Simulation summary

1. trigonal Ho5YN4 in P-3m1, trigonal: DFT (r2SCAN) volumetric mass density 9.01 g/cm^3, ΔE vs. competing phases 35 meV/atom, N(EF) 0.24 per eV per atom
2. triclinic Ag2CdSiTeSe3 in P1, triclinic: r2SCAN+rVV10 volumetric mass density 5.69 g/cm^3, ΔE vs. competing phases 51 meV/atom, E_coh 3.23 eV per atom
3. Mg3NbO5 in P321: DFT (r2SCAN) volumetric mass density 4.33 g/cm^3, ΔE vs. competing phases 81 meV/atom, E_coh 5.72 eV per atom
4. tetragonal Ta2VN4 in I-4m2, tetragonal: DFT (r2SCAN) volumetric mass density 10.98 g/cm^3, E_coh 6.85 eV per atom, N(EF) 0.319 per eV per atom
5. pyrite-type MgTe2 in Pa-3, cubic: DFT (r2SCAN) volumetric mass density 5.22 g/cm^3, ΔE vs. competing phases -6 meV/atom, E_coh 2.80 eV per atom
6. tetragonal CaZnBi2 in P4/nmm, tetragonal: r2SCAN+rVV10 volumetric mass density 8.02 g/cm^3, E_coh 2.70 eV per atom, N(EF) 0.20 per eV per atom
7. cubic PAuF6 in Fm-3m, cubic: DFT (r2SCAN) volumetric mass density 4.066 g/cm^3, average nearest-neighbor distance 1.730 Å, unit-cell parameter a 8.236 Å, avg. NN distance at the P site (6 neighbors) 1.620 Å
8. TaNb2B4 in Immm: DFT (r2SCAN) volumetric mass density 9.35 g/cm^3, ΔE vs. competing phases 15 meV/atom, E_coh 7.34 eV per atom, N(EF) 0.27 per eV per atom
9. orthorhombic Cu2CdSiTe2Se2 in Fmm2, orthorhombic: DFT (r2SCAN) volumetric mass density 5.63 g/cm^3, ΔE vs. competing phases 33 meV/atom, E_coh 3.22 eV per atom
10. Co64Y18C10B8 metallic glass: DFT (r2SCAN) (remark: a learned potential made the glass) gravimetric density 7.057 g/cm^3, mean coordination number (MCN) 11.1, average nearest-neighbor bond length 2.602 Å, formation energy 0.0124 eV per atom
11. amorphous Zr69Ba16Nb15 oxide: r2SCAN+rVV10 (remark: a learned potential made the glass) gravimetric density 5.337 g/cm^3, Young modulus 104.658 GPa, mean cationic coordination number ⟨CN⟩ 6.590, average nearest-neighbor bond length 2.252 Å, formation energy -3.499 eV per atom
12. cubic TiRuRhAl in F-43m, cubic, +1.2% (110) biaxial strain: DFT (r2SCAN) volumetric mass density 8.229 g/cm^3, average nearest-neighbor distance 2.615 Å, smallest first-neighbour distance of titanium 2.615 Å, longest Ti–neighbour distance in the first coordination sphere 2.654 Å, strain perpendicular to the (110) plane -0.831 %
13. Ti2NbAl5 in I4/mmm: DFT (r2SCAN) volumetric mass density 4.23 g/cm^3, ΔE vs. competing phases 29 meV/atom, E_coh 4.65 eV per atom, N(EF) 0.61 per eV per atom
14. rhombohedral Y2Co7 in R-3m, rhombohedral: DFT (r2SCAN) volumetric mass density 7.57 g/cm^3, ΔE vs. competing phases 35 meV/atom, E_coh 4.68 eV per atom
15. amorphous SnO2: r2SCAN+rVV10 (remark: a learned potential made the glass) specific mass 6.44 g/cm^3
16. rhombohedral SrHf2CoP4 in R3m, rhombohedral: DFT (r2SCAN) volumetric mass density 6.77 g/cm^3, ΔE vs. competing phases 89 meV/atom, E_coh 5.20 eV per atom, N(EF) 0.32 per eV per atom
17. IrBe in P-6m2: DFT (r2SCAN) volumetric mass density 14.70 g/cm^3, ΔE vs. competing phases 118 meV/atom, E_coh 5.93 eV per atom, N(EF) 0.28 per eV per atom
18. NaTi3W2N6 in R-3m: DFT (r2SCAN) volumetric mass density 8.54 g/cm^3, E_coh 6.24 eV per atom, N(EF) 0.34 per eV per atom
19. Ca2MgTe3 in P2/m: r2SCAN+rVV10 volumetric mass density 4.17 g/cm^3, ΔE vs. competing phases 55 meV/atom, E_coh 3.87 eV per atom
20. CdMg3Se4 in Pmm2: DFT (r2SCAN) volumetric mass density 3.868 g/cm^3, average nearest-neighbor distance 2.583 Å, unit-cell parameter a 4.244 Å, cell length b 8.477 Å, c lattice constant 5.981 Å, avg. NN distance at the Se site (4 neighbors) 2.595 Å
21. tetragonal Y3Ge2 in P4/mbm, tetragonal: r2SCAN+rVV10 volumetric mass density 5.64 g/cm^3, ΔE vs. competing phases 78 meV/atom, E_coh 5.15 eV per atom, N(EF) 0.55 per eV per atom
22. amorphous Hf68Ta20Si12 oxide: r2SCAN+rVV10 (remark: a learned potential made the glass) gravimetric density 8.135 g/cm^3, Young modulus 120.163 GPa, mean cationic coordination number ⟨CN⟩ 5.859, average nearest-neighbor bond length 2.037 Å, formation energy -3.467 eV per atom
23. triclinic RhNbF8 in P-1, triclinic: r2SCAN+rVV10 volumetric mass density 3.79 g/cm^3, ΔE vs. competing phases 37 meV/atom, E_coh 4.68 eV per atom
24. CuCd2GaTe4 in Pmn21: DFT (r2SCAN) volumetric mass density 5.786 g/cm^3, average nearest-neighbor distance 2.658 Å, unit-cell parameter a 8.818 Å, cell length b 7.729 Å, c lattice constant 7.315 Å, avg. NN distance at the Te site (4 neighbors) 2.729 Å
25. AlB2-type YSi2: DFT (r2SCAN) (remark: elastically unstable) volumetric mass density 4.20 g/cm^3; vs expt.: density = 4.265 g/cm³ (hexagonal, X-ray)
26. a-Se57Ge33Te10: r2SCAN+rVV10 (remark: a learned potential made the glass) gravimetric density 4.383 g/cm^3, Young modulus 17.715 GPa, mean coordination number (MCN) 2.650, average nearest-neighbor bond length 2.420 Å, formation energy -0.161 eV per atom
27. Ta4AlC3 in P63/mmc: DFT (r2SCAN) volumetric mass density 12.79 g/cm^3, ΔE vs. competing phases 4 meV/atom, E_coh 7.90 eV per atom, N(EF) 0.35 per eV per atom; vs expt.: density = 13.2 g/cm³ (β, 413 MAX phase)
28. monoclinic Bi2S5 in C2, monoclinic: r2SCAN+D4 volumetric mass density 5.06 g/cm^3, ΔE vs. competing phases 34 meV/atom
29. tetragonal Be2SSe in P-4m2, tetragonal: DFT (r2SCAN) volumetric mass density 3.387 g/cm^3, average nearest-neighbor distance 2.155 Å, unit-cell parameter a 3.551 Å, c lattice constant 5.017 Å, avg. NN distance at the Be site (4 neighbors) 2.175 Å
30. amorphous Co68B32: DFT (r2SCAN) (remark: a learned potential made the glass) specific mass 8.03 g/cm^3
31. monoclinic La4Ga4H in Cm, monoclinic: DFT (r2SCAN) volumetric mass density 6.15 g/cm^3, E_coh 3.98 eV per atom, N(EF) 0.563 per eV per atom
32. tetragonal Cd5S4Te in I-4, tetragonal: hybrid DFT (HSE06) volumetric mass density 4.984 g/cm^3, average nearest-neighbor distance 2.579 Å, unit-cell parameter a 9.511 Å, c lattice constant 6.026 Å, avg. NN distance at the Cd site (4 neighbors) 2.610 Å